{"compound": "hexagonal Sr2Pt7Ga12", "space_group": "No. 174", "method": "r²SCAN", "volume of the conventional unit cell (Z = 1) [Å³]": 367.5, "volume per atom [Å³]": 17.50}
{"compound": "orthorhombic YLu2Ni3In3", "space_group": "No. 38", "method": "PBEsol", "unit-cell volume [Å³]": 339.8, "number of atoms in the cell": 18}